| Compound | Symmetry | Theory | Result |
|---|---|---|---|
| C13H19AlCl2N2 | C2/c | r2SCAN+rVV10 | conduction-band density-of-states effective mass 14 m_e; electron effective density of states (Nc) at room temperature 1.3e+21 cm⁻³; energy offset of the second conduction band from the first 0.00 eV; valence-band hole effective mass 23 m_e; hole density-of-states effective mass 16 m_e; effective density of states in the valence band at room temperature 1.7e+21 cm⁻³ |
| La3AgGeTe7 | P63 | r2SCAN+rVV10 | conduction-band density-of-states effective mass 0.62 m_e; electron effective density of states (Nc) at room temperature 1.2e+19 cm⁻³; energy offset of the second conduction band from the first 0.41 eV; valence-band hole effective mass 0.63 m_e; hole density-of-states effective mass 0.79 m_e; effective density of states in the valence band at room temperature 1.8e+19 cm⁻³ |
| CsAuPo | Pmma | r2SCAN+rVV10 | conduction-band density-of-states effective mass 0.62 m_e; electron effective density of states (Nc) at room temperature 1.2e+19 cm⁻³; energy offset of the second conduction band from the first 0.48 eV; valence-band hole effective mass 0.54 m_e; hole density-of-states effective mass 0.75 m_e; effective density of states in the valence band at room temperature 1.6e+19 cm⁻³ |
| thorium brannerite (ThTi2O6) | - | r²SCAN | conduction-band density-of-states effective mass 3.9 m_e; electron effective density of states (Nc) at room temperature 1.9e+20 cm⁻³; energy offset of the second conduction band from the first 0.27 eV; valence-band hole effective mass 1.5 m_e; hole density-of-states effective mass 4.3 m_e; effective density of states in the valence band at room temperature 2.2e+20 cm⁻³ |
| RbKPb2F6 | Amm2 | r²SCAN | conduction-band density-of-states effective mass 0.70 m_e; electron effective density of states (Nc) at room temperature 1.5e+19 cm⁻³; energy offset of the second conduction band from the first 0.63 eV; valence-band hole effective mass 0.96 m_e; hole density-of-states effective mass 0.94 m_e; effective density of states in the valence band at room temperature 2.3e+19 cm⁻³ |
| RbBaYCl6 | P-31c | r2SCAN+rVV10 | conduction-band density-of-states effective mass 6.3 m_e; electron effective density of states (Nc) at room temperature 4e+20 cm⁻³; energy offset of the second conduction band from the first 0.00 eV; valence-band hole effective mass 5.0 m_e; hole density-of-states effective mass 7.0 m_e; effective density of states in the valence band at room temperature 4.7e+20 cm⁻³ |
| Ca2LaSbO6 | P21/c | r²SCAN | conduction-band density-of-states effective mass 0.91 m_e; electron effective density of states (Nc) at room temperature 2.2e+19 cm⁻³; energy offset of the second conduction band from the first 0.21 eV; valence-band hole effective mass 2.5 m_e; hole density-of-states effective mass 2.8 m_e; effective density of states in the valence band at room temperature 1.2e+20 cm⁻³ |
| KNO3 phase IV | Pnma | r²SCAN | conduction-band density-of-states effective mass 15 m_e; electron effective density of states (Nc) at room temperature 1.4e+21 cm⁻³; energy offset of the second conduction band from the first 0.00 eV; valence-band hole effective mass 8.3 m_e; hole density-of-states effective mass 13 m_e; effective density of states in the valence band at room temperature 1.2e+21 cm⁻³ |
| NH4OCN | P4/nmm | r2SCAN+rVV10 | conduction-band density-of-states effective mass 0.60 m_e; electron effective density of states (Nc) at room temperature 1.2e+19 cm⁻³; energy offset of the second conduction band from the first 2.30 eV; valence-band hole effective mass 5.4 m_e; hole density-of-states effective mass 7.9 m_e; effective density of states in the valence band at room temperature 5.6e+20 cm⁻³ |
| Ba4PNI2 | P2/m | r2SCAN+rVV10 | conduction-band density-of-states effective mass 0.64 m_e; electron effective density of states (Nc) at room temperature 1.3e+19 cm⁻³; energy offset of the second conduction band from the first 1.05 eV; valence-band hole effective mass 4.4 m_e; hole density-of-states effective mass 6.3 m_e; effective density of states in the valence band at room temperature 3.9e+20 cm⁻³ |
| Ba6Sb2PN | P21/c | r2SCAN+rVV10 | conduction-band density-of-states effective mass 0.76 m_e; electron effective density of states (Nc) at room temperature 1.7e+19 cm⁻³; energy offset of the second conduction band from the first 0.19 eV; valence-band hole effective mass 0.93 m_e; hole density-of-states effective mass 1.6 m_e; effective density of states in the valence band at room temperature 4.9e+19 cm⁻³ |
| C10H10FNO3S | P-1 | r2SCAN+rVV10 | conduction-band density-of-states effective mass 5.9 m_e; electron effective density of states (Nc) at room temperature 3.6e+20 cm⁻³; energy offset of the second conduction band from the first 0.17 eV; valence-band hole effective mass 7.8 m_e; hole density-of-states effective mass 8.6 m_e; effective density of states in the valence band at room temperature 6.3e+20 cm⁻³ |
| C12H14Br2N2O4Zn | P-1 | r2SCAN+rVV10 | conduction-band density-of-states effective mass 10 m_e; electron effective density of states (Nc) at room temperature 8.5e+20 cm⁻³; energy offset of the second conduction band from the first 0.07 eV; valence-band hole effective mass 11 m_e; hole density-of-states effective mass 14 m_e; effective density of states in the valence band at room temperature 1.4e+21 cm⁻³ |
| NiPdPt2O6 | Cmmm | r2SCAN+U | conduction-band density-of-states effective mass 4.4 m_e; electron effective density of states (Nc) at room temperature 2.3e+20 cm⁻³; separation between the lowest conduction band and the next one of the same spin 0.02 eV; valence-band hole effective mass 1.5 m_e; hole density-of-states effective mass 5.1 m_e; effective density of states in the valence band at room temperature 2.9e+20 cm⁻³ |
| Ca2MnI6 | R-3 | r2SCAN+U+rVV10 | conduction-band density-of-states effective mass 5.1 m_e; electron effective density of states (Nc) at room temperature 2.9e+20 cm⁻³; separation between the lowest conduction band and the next one of the same spin 0.00 eV; valence-band hole effective mass 13 m_e; hole density-of-states effective mass 17 m_e; effective density of states in the valence band at room temperature 1.8e+21 cm⁻³ |
| K2LiNbO4 | C2/m | r²SCAN | conduction-band density-of-states effective mass 0.59 m_e; electron effective density of states (Nc) at room temperature 1.1e+19 cm⁻³; energy offset of the second conduction band from the first 1.05 eV; valence-band hole effective mass 22 m_e; hole density-of-states effective mass 15 m_e; effective density of states in the valence band at room temperature 1.4e+21 cm⁻³ |